At the r2SCAN+D4, for the best-conducting or the mean polarisation level, 1T-TiSe2 (P-3m1) shows an interband onset energy (interband ε₂ = 1, best-conducting or average polarisation) of 0.39 eV.